Simulation summary

crystal	space group	theory	result
Hf$_3$Mn$_2$GaN (hafnium manganese gallium nitride)	Fd$\bar{3}$m	r2SCAN	volume of the conventional unit cell (112 atoms) 1738 Å³; volume per atom 15.52 Å³
ZrTi$_5$AlAs$_2$ (zirconium titanium aluminum arsenide)	Amm2	PET-MAD-S 1.6 (machine-learned potential)	volume of the conventional unit cell 308.5 Å³; number of atoms in the cell 18
SrCaZrVO$_6$	F$\bar{4}$3m	PET-OMat-S (machine-learned potential)	volume of the conventional unit cell (40 atoms) 517.7 Å³; volume per atom 12.94 Å³
intermetallic MgScSn$_2$	P4/mmm	HISS	volume of the conventional unit cell 90.20 Å³; number of formula units Z 1
NaAuS (sodium gold sulfide)	P6$_3$/mmc	PET-MAD-S 1.6 (machine-learned potential)	volume of the conventional unit cell (Z = 2) 124.2 Å³
CdPb$_3$Se$_2$STe	Cm	r2SCAN	volume of the conventional unit cell (Z = 2) 510.2 Å³
Sn5ZnO6	P4mm	r2SCAN+D3(BJ)	volume of the conventional unit cell 205.6 Å³; number of formula units Z 1
SnSiO$_3$	Cm	SevenNet-l3i5+D3(BJ) (machine-learned potential)	volume of the conventional unit cell (20 atoms) 253.6 Å³
intermetallic Al$_2$MnCo	P4/mmm	PBE	volume of the conventional unit cell (Z = 1) 49.40 Å³
intermetallic TaNb$_3$	Fm$\bar{3}$m	PBE	volume of the conventional unit cell 290.9 Å³; number of formula units Z 4; volume per atom 18.18 Å³
ScTaO4	Cmmm	PBE	volume of the conventional unit cell 145.7 Å³; number of formula units Z 2; volume per atom 12.14 Å³
CsCl-type ZnGd	-	LDA	volume of the conventional unit cell (2 atoms) 42.59 Å³; volume per atom 21.30 Å³
GeSi$_5$C$_6$	P31m	PET-OMat-S (machine-learned potential)	volume of the conventional unit cell 129.2 Å³; number of atoms in the cell 12; volume per atom 10.77 Å³
Ba$_2$In$_3$Ge (barium indium germanide)	R$\bar{3}$m	PET-MAD-S 1.6 (machine-learned potential)	volume of the conventional unit cell (hexagonal axes, 18 atoms) 534.2 Å³
BaLi$_2$GeSe$_4$	I$\bar{4}$2m	PBEsol	volume of the conventional unit cell (Z = 2) 398.5 Å³
intermetallic MgHf$_3$ZrZn	I4/mmm	HSEsol	volume of the conventional unit cell 502.3 Å³; number of formula units Z 4
La2O3	Pbcn	MACE-MPA-0 (machine-learned potential)	volume of the conventional unit cell (20 atoms) 346.5 Å³
Bi$_4$As$_3$Te	Pm	r2SCAN+rVV10	volume of the conventional unit cell 233.6 Å³; number of atoms in the cell 8; volume per atom 29.20 Å³
SrNiSi$_2$ (strontium nickel silicide)	C2/m	r2SCAN+rVV10	volume of the conventional unit cell (8 atoms) 150.0 Å³
Al$_7$As$_3$Sb$_4$	R3	r2SCAN	volume of the conventional unit cell (hexagonal axes) 1113 Å³; number of atoms in the cell 42
KYZr$_2$O$_6$ (potassium yttrium zirconium oxide)	Amm2	MACE-MPA-0+D3(BJ) (machine-learned potential)	volume of the conventional unit cell (Z = 2) 288.5 Å³
Ca2HgN2	I4/mmm	r2SCAN	volume of the conventional unit cell (10 atoms) 170.8 Å³
ordered Ta$_{0.25}$Nb$_{0.75}$Pt	Fmm2	PBEsol	volume of the conventional unit cell (32 atoms) 509.4 Å³; volume per atom 15.92 Å³
Na$_6$Ni$_3$Si$_{46}$ (sodium nickel silicide)	Pm$\bar{3}$	HSE06	volume of the conventional unit cell (Z = 1) 1065 Å³
Ag$_4$CrFe$_3$O$_8$ (silver chromium iron oxide)	C2/m	PBE+U	volume of the conventional unit cell (Z = 2) 385.0 Å³
full-Heusler Ni$_2$TiSn	-	PBEsol	volume of the conventional unit cell (16 atoms) 220.2 Å³
La$_3$Mn$_2$N$_3$P$_2$	I4/mmm	r2SCAN	volume of the conventional unit cell 314.4 Å³; number of atoms in the cell 20; volume per atom 15.72 Å³
intermetallic TiTlSn	P2$_1$/m	r2SCAN	volume of the conventional unit cell 146.3 Å³; number of formula units Z 2
AlGaAs$_2$ (aluminum gallium arsenide)	Cm	r2SCAN	volume of the conventional unit cell 547.5 Å³; number of formula units Z 6
Pd$_3$S$_4$Br$_2$	C2/m	optB86b-vdW	volume of the conventional unit cell 387.4 Å³; number of formula units Z 2
ordered In$_{0.5}$Al$_{0.25}$Ga$_{0.25}$N	Pm	SevenNet-l3i5 (machine-learned potential)	volume of the conventional unit cell 216.4 Å³; number of atoms in the cell 16
Cm	P6$_3$/mmc	r2SCAN	volume of the conventional unit cell 125.5 Å³; number of atoms in the cell 4; volume per atom 31.37 Å³